Simulation summary

With HSE06, we obtain for IrAlCu2 (P4mm, no. 99) a volume of the conventional unit cell of 51.19 Å³, a number of formula units Z of 1 and a volume per atom of 12.80 Å³. With LC-ωPBE, we obtain for Al2GaP3 (R3, no. 146) a volume of the conventional unit cell (hexagonal axes) of 715.2 Å³ and a number of atoms in the cell of 36. With r2SCAN, we obtain for PbRuF6 (R-3) a volume of the conventional unit cell (hexagonal axes) of 378.2 Å³ and a number of formula units Z of 3. Calculations on Pb2ZrO2Se2 (I4/mmm, no. 139) with r2SCAN yield a volume of the conventional unit cell (14 atoms) of 287.2 Å³. With rVV10, we obtain for elemental sulfur (S) (C2/m, no. 12) a volume of the conventional unit cell of 383.8 Å³ and a number of atoms in the cell of 16. Calculations on Zr4BN2 (C2/m, no. 12) with r2SCAN yield a volume of the conventional unit cell of 207.3 Å³, a number of atoms in the cell of 14 and a volume per atom of 14.81 Å³. With r2SCAN, we obtain for Ba3Ag9Au2 (Immm) a volume of the conventional unit cell (28 atoms) of 677.0 Å³. Calculations on TaTiRu4Rh2 (P4/mmm, no. 123) with PBEsol yield a volume of the conventional unit cell (8 atoms) of 112.2 Å³ and a volume per atom of 14.02 Å³. Calculations on Ge2CdS2Te (P3m1, no. 156) with PBEsol yield a volume of the conventional unit cell of 130.0 Å³ and a number of formula units Z of 1. With PBEsol, we obtain for Ag7Ni3 (C2/m, no. 12) a volume of the conventional unit cell of 294.3 Å³ and a number of formula units Z of 2. Calculations on lanthanum aluminium oxide (LaAlO3) (Imma, no. 74) with PBEsol yield a volume of the conventional unit cell of 215.8 Å³, a number of atoms in the cell of 20 and a volume per atom of 10.79 Å³. Calculations on Ca2ScS3 (P-3m1, no. 164) with PET-OMat-S (machine-learned potential) yield a volume of the conventional unit cell (Z = 1) of 126.6 Å³. Calculations on Ga3AlB2N6 (Cm, no. 8) with PBEsol yield a volume of the conventional unit cell of 222.8 Å³ and a number of formula units Z of 2. Calculations on europium(III) oxyiodide (EuOI) (P4/nmm, no. 129) with r2SCAN yield a volume of the conventional unit cell (Z = 2) of 154.6 Å³ and a volume per atom of 25.76 Å³. Calculations on WNi2Au (P4/mmm) with r2SCAN yield a volume of the conventional unit cell (Z = 1) of 54.09 Å³. With r2SCAN+D3(BJ)-ATM, we obtain for SrPdIn (P-62m) a volume of the conventional unit cell of 220.4 Å³ and a number of atoms in the cell of 9. With r2SCAN, we obtain for Ca3Sn2As2Se2 (P-3m1, no. 164) a volume of the conventional unit cell of 236.5 Å³, a number of atoms in the cell of 9 and a volume per atom of 26.28 Å³. With r2SCAN, we obtain for Ca3Pd2Si4 (C2/m, no. 12) a volume of the conventional unit cell of 356.4 Å³, a number of formula units Z of 2 and a volume per atom of 19.80 Å³. With r2SCAN+rVV10, we obtain for InAsO3 (Pnma, no. 62) a volume of the conventional unit cell (20 atoms) of 247.4 Å³ and a volume per atom of 12.37 Å³. With r2SCAN, we obtain for Y2AlSi (P2_1/m, no. 11) a volume of the conventional unit cell (8 atoms) of 188.0 Å³. Calculations on CaAgSi2 (Cmcm) with r2SCAN yield a volume of the conventional unit cell (16 atoms) of 314.1 Å³. With r2SCAN, we obtain for NaSiSe2 (C2/m, no. 12) a volume of the conventional unit cell of 448.3 Å³, a number of formula units Z of 4 and a volume per atom of 28.02 Å³. With PET-OMat-S (machine-learned potential), we obtain for Co3Pd (Pmm2, no. 25) a volume of the conventional unit cell of 48.42 Å³ and a number of formula units Z of 1. Calculations on ZrWSe4 (P2/m, no. 10) with r2SCAN+rVV10 yield a volume of the conventional unit cell of 135.4 Å³ and a number of formula units Z of 1.